Calculated properties

r²SCAN predicts that orthorhombic MgGeN2 (Pna21) has an ε_elec from r2SCAN of 4.64.